DFT-PBEsol gives PtNiCu2 [I-4m2, no. 119] a bulk resistivity × MFP, directional mean of 12.91 10⁻¹⁶ Ω m², a basal-plane ρλ of 12.59 10⁻¹⁶ Ω m², a ρλ along the c-axis of 13.60 10⁻¹⁶ Ω m², an energy difference ΔE with respect to the P4/mmm phase of -2.69 meV atom⁻¹, a VRH Poisson's ratio of 0.352 and a longitudinal sound velocity vl (polycrystalline) of 4.838 km/s. DFT-PBEsol gives HfLiZn [P-6m2] a bulk resistivity × MFP, directional mean of 11.92 10⁻¹⁶ Ω m², a basal-plane ρλ of 25.42 10⁻¹⁶ Ω m², a ρλ along the c-axis of 5.782 10⁻¹⁶ Ω m², a VRH Poisson's ratio of 0.264, a longitudinal sound velocity vl (polycrystalline) of 3.929 km/s and a transverse elastic wave velocity in the polycrystal of 2.224 km/s. DFT-PBEsol predicts that PdPtSb [F-43m, no. 216] has a bulk resistivity × MFP, directional mean of 8.509 10⁻¹⁶ Ω m². DFT-PBEsol gives MgIrZn2 [I4/mmm, no. 139] a bulk resistivity × MFP, directional mean of 10.64 10⁻¹⁶ Ω m², a basal-plane ρλ of 11.06 10⁻¹⁶ Ω m², a ρλ along the c-axis of 9.905 10⁻¹⁶ Ω m², a VRH Poisson's ratio of 0.322, a longitudinal sound velocity vl (polycrystalline) of 4.562 km/s and a transverse elastic wave velocity in the polycrystal of 2.338 km/s.